DFT results

Task: estimate the PBE result for hexagonal Er2Mn12P7 (#174).
Answer: unit cell volume (Z = 1) 266.5 Å³

Q: What does r²SCAN give for tetragonal Ba4Zr3O10 (#139)?
A: The unit cell volume (34 atoms) is 535.2 Å³ and the volume per atom is 15.74 Å³.

Q: What does r²SCAN give for tetragonal CsHgCl3 (#140)?
A: The unit cell volume is 627.4 Å³ and the number of atoms in the cell is 20.

Task: estimate the optB88-vdW result for rhombohedral Li2CdSnBr6 (#146).
Answer: unit cell volume (hexagonal axes) 838.8 Å³ and number of formula units Z 3

Q: What does r2SCAN+rVV10 give for HfI2Cl2 (P2/c)?
A: The unit cell volume (10 atoms) is 344.2 Å³.

Q: What does GFN1-xTB (tight binding) give for tetragonal In6BP5As2 (#107)?
A: The unit cell volume (28 atoms) is 538.0 Å³.

Task: estimate the r²SCAN result for tetragonal KPd4Se2Cl4 (#111).
Answer: unit cell volume (Z = 1) 266.9 Å³

Task: estimate the PBEsol result for Rb2Sn2Cl3I3 (Pmmm).
Answer: unit cell volume (10 atoms) 398.9 Å³

Q: What does PBEsol give for orthorhombic tin tetraborate (SnB4O7) (#31)?
A: The unit cell volume is 204.0 Å³ and the number of formula units Z is 2.

Q: What does HISS give for tetragonal Ti2MnRh2CoAl2 (#115)?
A: The unit cell volume is 103.1 Å³ and the number of atoms in the cell is 8.

Q: What does r²SCAN give for orthorhombic ordered Sr0.25Ca0.75Si (#25)?
A: The unit cell volume (8 atoms) is 197.9 Å³ and the volume per atom is 24.74 Å³.

Q: What does LDA give for B2 HfCo (#221) (remark: doubtful)?
A: The unit cell volume is 29.04 Å³ and the number of formula units Z is 1.